DFT results

formula, symmetry, theory, result
BaSrSn, Pnma, r²SCAN, absolute value of eQV_zz/h at the strontium nucleus 13.4 MHz; highest pure quadrupole resonance frequency of strontium 2.22 MHz; principal EFG component V_zz at the Sn site -1.52 ×10²¹ V/m²; tin electric field gradient (EFG) asymmetry parameter 0.90
Ba₆PdAs, #163, r²SCAN, absolute value of eQV_zz/h at the arsenic nucleus 5.69 MHz; highest pure quadrupole resonance frequency of arsenic 2.84 MHz
Ta₈NbMo₂, #12, r²SCAN, absolute value of eQV_zz/h at the molybdenum nucleus 0.517 MHz; highest pure quadrupole resonance frequency of molybdenum 0.149 MHz
ScHf2Ru4Al, R-3m, r²SCAN, absolute value of eQV_zz/h at the hafnium nucleus 102 MHz; highest pure quadrupole resonance frequency of hafnium 21.8 MHz; principal EFG component V_zz at the Al site -0.55 ×10²¹ V/m²; aluminum electric field gradient (EFG) asymmetry parameter 0.00; absolute value of eQV_zz/h at the aluminum nucleus 1.94 MHz; highest pure quadrupole resonance frequency of aluminum 0.583 MHz
V₄Mo₄Cr, #139, r²SCAN, absolute value of eQV_zz/h at the chromium nucleus 3.56 MHz; highest pure quadrupole resonance frequency of chromium 1.78 MHz
CoGa₂Cl₈, #15, r2SCAN+U+rVV10, absolute value of eQV_zz/h at the gallium nucleus 20.7 MHz; highest pure quadrupole resonance frequency of gallium 10.9 MHz
RbNa2Mn3(P2O7)2Cl, C2/c, r2SCAN+U, absolute value of eQV_zz/h at the sodium nucleus 2.33 MHz; highest pure quadrupole resonance frequency of sodium 1.18 MHz; principal EFG component V_zz at the Cl site -6.46 ×10²¹ V/m²; chlorine electric field gradient (EFG) asymmetry parameter 0.33; absolute value of eQV_zz/h at the chlorine nucleus 12.8 MHz; highest pure quadrupole resonance frequency of chlorine 6.49 MHz
ScTiGa, P4/nmm, r²SCAN, absolute value of eQV_zz/h at the titanium nucleus 12.0 MHz; highest pure quadrupole resonance frequency of titanium 2.56 MHz; principal EFG component V_zz at the Ga site -3.02 ×10²¹ V/m²; gallium electric field gradient (EFG) asymmetry parameter 0.00; absolute value of eQV_zz/h at the gallium nucleus 12.5 MHz; highest pure quadrupole resonance frequency of gallium 6.25 MHz
NH4ZrF5·H2O, P21/c, r2SCAN+rVV10, absolute value of eQV_zz/h at the zirconium nucleus 36.1 MHz; highest pure quadrupole resonance frequency of zirconium 10.5 MHz; principal EFG component V_zz at the O site -12.4 ×10²¹ V/m²; oxygen electric field gradient (EFG) asymmetry parameter 0.68; absolute value of eQV_zz/h at the oxygen nucleus 7.65 MHz; highest pure quadrupole resonance frequency of oxygen 2.14 MHz
HfTiGe, #139, r²SCAN, absolute value of eQV_zz/h at the titanium nucleus 10.5 MHz; highest pure quadrupole resonance frequency of titanium 2.22 MHz; principal EFG component V_zz at the Ge site -0.21 ×10²¹ V/m²; germanium electric field gradient (EFG) asymmetry parameter 0.00; absolute value of eQV_zz/h at the germanium nucleus 0.997 MHz; highest pure quadrupole resonance frequency of germanium 0.166 MHz
VNi₂Pt₂, #12, r²SCAN, absolute value of eQV_zz/h at the nickel nucleus 6.35 MHz; highest pure quadrupole resonance frequency of nickel 3.60 MHz
Ti₃Mo₂In, #123, r²SCAN, absolute value of eQV_zz/h at the indium nucleus 184 MHz; highest pure quadrupole resonance frequency of indium 30.7 MHz
MgO2, Pa-3, r²SCAN, absolute value of eQV_zz/h at the oxygen nucleus 18.7 MHz; highest pure quadrupole resonance frequency of oxygen 5.61 MHz
SrNi₄In₆, #121, r²SCAN, absolute value of eQV_zz/h at the nickel nucleus 8.84 MHz; highest pure quadrupole resonance frequency of nickel 4.57 MHz
MgPd2In2, P4/mbm, r²SCAN, absolute value of eQV_zz/h at the palladium nucleus 53.7 MHz; highest pure quadrupole resonance frequency of palladium 14.7 MHz; principal EFG component V_zz at the In site 6.55 ×10²¹ V/m²; indium electric field gradient (EFG) asymmetry parameter 0.53; absolute value of eQV_zz/h at the indium nucleus 122 MHz; highest pure quadrupole resonance frequency of indium 19.9 MHz
Ca₂Rh₄GeP₃, #115, r²SCAN, absolute value of eQV_zz/h at the germanium nucleus 56.3 MHz; highest pure quadrupole resonance frequency of germanium 9.38 MHz
La₂PdInO₆, #14, r²SCAN, absolute value of eQV_zz/h at the indium nucleus 201 MHz; highest pure quadrupole resonance frequency of indium 32.2 MHz
RbTiNbO₅, #62, r²SCAN, absolute value of eQV_zz/h at the titanium nucleus 5.55 MHz; highest pure quadrupole resonance frequency of titanium 1.07 MHz; principal EFG component V_zz at the Nb site -4.17 ×10²¹ V/m²; niobium electric field gradient (EFG) asymmetry parameter 0.65; absolute value of eQV_zz/h at the niobium nucleus 32.3 MHz; highest pure quadrupole resonance frequency of niobium 5.19 MHz
BaLa₂GeN₄, #63, r²SCAN, absolute value of eQV_zz/h at the lanthanum nucleus 14.3 MHz; highest pure quadrupole resonance frequency of lanthanum 3.03 MHz; principal EFG component V_zz at the Ge site -15.0 ×10²¹ V/m²; germanium electric field gradient (EFG) asymmetry parameter 0.34; absolute value of eQV_zz/h at the germanium nucleus 71.0 MHz; highest pure quadrupole resonance frequency of germanium 11.7 MHz
BaZrV2O8, P-3m1, r²SCAN, absolute value of eQV_zz/h at the zirconium nucleus 31.9 MHz; highest pure quadrupole resonance frequency of zirconium 9.56 MHz; principal EFG component V_zz at the V site -0.168 ×10²¹ V/m²; vanadium electric field gradient (EFG) asymmetry parameter 0.00; absolute value of eQV_zz/h at the vanadium nucleus 0.212 MHz; highest pure quadrupole resonance frequency of vanadium 0.045 MHz
Cs₂CuMnS₄, #70, r2SCAN+rVV10, absolute value of eQV_zz/h at the copper nucleus 2.58 MHz; highest pure quadrupole resonance frequency of copper 1.30 MHz; principal EFG component V_zz at the Mn site 0.34 ×10²¹ V/m²; manganese electric field gradient (EFG) asymmetry parameter 0.80; absolute value of eQV_zz/h at the manganese nucleus 2.74 MHz; highest pure quadrupole resonance frequency of manganese 0.749 MHz
Ba₄Ga₄SnSe₁₂, #114, r2SCAN+rVV10, absolute value of eQV_zz/h at the gallium nucleus 11.8 MHz; highest pure quadrupole resonance frequency of gallium 6.43 MHz; principal EFG component V_zz at the Sn site -3.13 ×10²¹ V/m²; tin electric field gradient (EFG) asymmetry parameter 0.00
GdNiGe, #62, r²SCAN, absolute value of eQV_zz/h at the nickel nucleus 12.0 MHz; highest pure quadrupole resonance frequency of nickel 6.68 MHz; principal EFG component V_zz at the Ge site 6.15 ×10²¹ V/m²; germanium electric field gradient (EFG) asymmetry parameter 0.24; absolute value of eQV_zz/h at the germanium nucleus 29.2 MHz; highest pure quadrupole resonance frequency of germanium 4.84 MHz
Ba2Pd6InSi, R-3m, r²SCAN, absolute value of eQV_zz/h at the palladium nucleus 143 MHz; highest pure quadrupole resonance frequency of palladium 39.3 MHz; principal EFG component V_zz at the In site -25.3 ×10²¹ V/m²; indium electric field gradient (EFG) asymmetry parameter 0.00; absolute value of eQV_zz/h at the indium nucleus 472 MHz; highest pure quadrupole resonance frequency of indium 78.7 MHz
Zr2AlSb3, P-4m2, r²SCAN, absolute value of eQV_zz/h at the aluminum nucleus 12.6 MHz; highest pure quadrupole resonance frequency of aluminum 3.79 MHz
RbNbS6, Cc, r2SCAN+rVV10, absolute value of eQV_zz/h at the niobium nucleus 28.8 MHz; highest pure quadrupole resonance frequency of niobium 4.61 MHz
Rb2MnBr4, I4/mmm, r2SCAN+U+rVV10, absolute value of eQV_zz/h at the manganese nucleus 10.2 MHz; highest pure quadrupole resonance frequency of manganese 3.07 MHz
Ag₃MoO₃F₃, #146, r²SCAN, absolute value of eQV_zz/h at the oxygen nucleus 0.679 MHz; highest pure quadrupole resonance frequency of oxygen 0.186 MHz; principal EFG component V_zz at the F site 6.89 ×10²¹ V/m²; fluorine electric field gradient (EFG) asymmetry parameter 0.48
SrRuPF, #129, r²SCAN, absolute value of eQV_zz/h at the ruthenium nucleus 57.5 MHz; highest pure quadrupole resonance frequency of ruthenium 17.3 MHz; principal EFG component V_zz at the P site -3.01 ×10²¹ V/m²; phosphorus electric field gradient (EFG) asymmetry parameter 0.00; principal EFG component V_zz at the F site 1.20 ×10²¹ V/m²; fluorine electric field gradient (EFG) asymmetry parameter 0.00
C₁₁H₁₄ClN₃O₃S, #2, r2SCAN+rVV10, absolute value of eQV_zz/h at the chlorine nucleus 5.90 MHz; highest pure quadrupole resonance frequency of chlorine 3.22 MHz
V₂MnIr₂CuGa₂, #115, r²SCAN, absolute value of eQV_zz/h at the manganese nucleus 0.948 MHz; highest pure quadrupole resonance frequency of manganese 0.284 MHz; principal EFG component V_zz at the Cu site -0.62 ×10²¹ V/m²; copper electric field gradient (EFG) asymmetry parameter 0.00; absolute value of eQV_zz/h at the copper nucleus 3.31 MHz; highest pure quadrupole resonance frequency of copper 1.65 MHz
Ba₃Zn₂In, #123, r²SCAN, absolute value of eQV_zz/h at the indium nucleus 114 MHz; highest pure quadrupole resonance frequency of indium 19.0 MHz